Calculated properties

- RuNiSi (P4/nmm): PBEsol unit cell volume (6 atoms) 72.05 Å³
- TlZn (Amm2): PBEsol unit cell volume (4 atoms) 90.08 Å³
- 4H-ZnS: SevenNet-l3i5 (machine-learned potential) unit cell volume (Z = 4) 162.0 Å³
- Cs2LiGaCl6 (P4/mmm): SevenNet-l3i5 (machine-learned potential) unit cell volume 289.2 Å³, number of atoms in the cell 10
- WCo₃ (Pm3̄m): PBEsol unit cell volume (Z = 1) 44.76 Å³
- HgSnSe (Cmcm): r²SCAN+rVV10 unit cell volume (12 atoms) 327.1 Å³, volume per atom 27.26 Å³
- TaSe₂ (P6₃/mmc): PBE+D3(BJ) unit cell volume 128.5 Å³, number of atoms in the cell 6
- BaPb₂O₃ (C2/c): r2SCAN unit cell volume 522.7 Å³, number of formula units Z 4